Simulation summary

At the DFT-r2SCAN level, MnNi4P (P3m1, no. 156) shows a volume of the unit cell of 68.04 Å³ and a number of atoms in the cell of 6. At the r2SCAN0 level, Sr2ZnO3 (Immm, no. 71) shows a volume of the unit cell of 176.5 Å³ and a number of formula units Z of 2. According to DFT-r2SCAN, Ca3Pt2Zn4 (C2/m, no. 12) has a volume of the unit cell (18 atoms) of 374.6 Å³. At the DFT-PBEsol level, SiGe (Pmma, no. 51) shows a volume of the unit cell of 85.77 Å³, a number of atoms in the cell of 4 and a volume per atom of 21.44 Å³.